DFT results

We ran HSE06+D3 on BaGeSb2 (I-42d) and found that its cell volume (16 atoms) is 513.0 Å³.

When MgN6 (Fddd) is calculated with r2SCAN-L (remark: doubtful: it relaxed to a cell whose proportions differ from the given one's by over 8%), the cell volume V is 891.4 Å³ and the number of formula units Z is 8.

We ran DFT-HSE06 on ScInAs2O8 (C2/m) and found that its volume of the conventional unit cell is 314.2 Å³ and its number of formula units Z is 2.

When Cs3Rb2CuSb2 (cesium rubidium copper antimonide) (R-3m) is calculated with DFT-PBEsol, the unit cell volume (hexagonal axes) is 967.9 Å³ and the number of formula units Z is 3.

When intermetallic AgGaSn2Bi4 (Cm) is calculated with r2SCAN+rVV10, the unit cell volume is 4920 Å³, the number of atoms in the cell is 160 and the volume per atom is 30.75 Å³.

When Ruddlesden-Popper ZrSr2O4 (I4/mmm) is calculated with optB88-vdW, the cell volume V is 221.0 Å³ and the number of formula units Z is 2.

When LiTlZnSe2 (lithium thallium zinc selenide) (P3m1) is calculated with DFT-r2SCAN, the cell volume is 120.1 Å³, the number of atoms in the cell is 5 and the volume per atom is 24.01 Å³.

When Pb6CdTe7 (lead cadmium telluride) (I4/mmm) is calculated with MACE-MPA-0 (machine-learned potential), the cell volume is 966.7 Å³ and the number of atoms in the cell is 28.

We ran PET-MAD-S 1.6 (machine-learned potential) on InAlSb2 (indium aluminum antimonide) (Pmm2) and found that its conventional cell volume is 101.5 Å³ and its number of atoms in the cell is 4.

When VCo2Ge (vanadium cobalt germanide) (Fm-3m) is calculated with PET-OMat-S (machine-learned potential), the unit cell volume (16 atoms) is 192.2 Å³ and the volume per atom is 12.01 Å³.

When C5H4O2S2 (P-1) is calculated with r2SCAN+D4, the volume of the conventional unit cell (Z = 2) is 314.1 Å³ and the volume per atom is 12.08 Å³.

We ran DFT-HSE06 on CuCN (P6mm) and found that its volume of the unit cell (Z = 1) is 55.54 Å³.

When InGaAl6N8 (P3m1) is calculated with vdW-DF3-opt2, the unit cell volume is 180.7 Å³, the number of formula units Z is 1 and the volume per atom is 11.29 Å³.

When A15 niobium-three-tin is calculated with DFT-r2SCAN, the volume of the conventional unit cell is 149.2 Å³ and the number of atoms in the cell is 8.

We ran DFT-r2SCAN on Li12Ca2La2Te3 (lithium calcium lanthanum telluride) (R-3m) and found that its unit cell volume (hexagonal axes, 57 atoms) is 1455 Å³.

We ran DFT-PBEsol on IrPtNiSi3 (iridium platinum nickel silicide) (R3m) and found that its conventional cell volume (hexagonal axes, 18 atoms) is 264.4 Å³ and its volume per atom is 14.69 Å³.

We ran DFT-r2SCAN on WSeBr4 (Cc) and found that its volume of the conventional unit cell (24 atoms) is 812.6 Å³ and its volume per atom is 33.86 Å³.

When Si2S3 (R-3) is calculated with rev-vdW-DF2, the unit cell volume (hexagonal axes, Z = 6) is 603.1 Å³ and the volume per atom is 20.10 Å³.

We ran MACE-MPA-0 (machine-learned potential) on gamma-titanium monoaluminide and found that its cell volume (Z = 1) is 32.30 Å³.

When Be8LaSr2NaN8 (P422) is calculated with DFT-r2SCAN, the conventional cell volume (Z = 1) is 229.8 Å³.

When LaGeAl (P-6m2) is calculated with WC, the cell volume V is 68.96 Å³, the number of formula units Z is 1 and the volume per atom is 22.99 Å³.

When intermetallic Ti6Fe2Zn (I4/mmm) is calculated with r2SCAN+rVV10, the volume of the unit cell (Z = 2) is 262.6 Å³.

When intermetallic Ba2PtCu (R3m) is calculated with PET-MAD-S 1.6 (machine-learned potential), the unit cell volume (hexagonal axes, 12 atoms) is 433.2 Å³.

When Hf3ZrO8 (hafnium zirconium oxide) (Pmm2) is calculated with SevenNet-l3i5+D3(BJ) (machine-learned potential), the cell volume (12 atoms) is 133.8 Å³.

When Pt3TiS3Se5 (Cm) is calculated with rev-vdW-DF2, the unit cell volume is 491.3 Å³, the number of formula units Z is 2 and the volume per atom is 20.47 Å³.

We ran DFT-r2SCAN on CaAl12O19 (P63/mmc) and found that its unit-cell volume (Z = 2) is 584.3 Å³ and its volume per atom is 9.130 Å³.

We ran PET-OMat-S (machine-learned potential) on Ga2Al2P3Sb (Cm) and found that its volume of the conventional unit cell is 365.9 Å³, its number of atoms in the cell is 16 and its volume per atom is 22.87 Å³.

We ran PET-OMat-S (machine-learned potential) on YGaAlN3 (Cm) and found that its cell volume (24 atoms) is 313.6 Å³.

We ran DFT-r2SCAN on intermetallic Ag3Al (Fm-3m) and found that its volume of the unit cell (Z = 4) is 268.0 Å³.

We ran HSE03 on In4NP2Sb (P-4m2) and found that its unit cell volume is 197.6 Å³ and its number of atoms in the cell is 8.

We ran r2SCAN+rVV10 on PbMgSe2 (lead magnesium selenide) (Pmmn) and found that its unit cell volume (8 atoms) is 230.6 Å³ and its volume per atom is 28.82 Å³.

When Y2MnNi (Pmc21) is calculated with DFT-r2SCAN, the unit-cell volume (8 atoms) is 177.8 Å³ and the volume per atom is 22.22 Å³.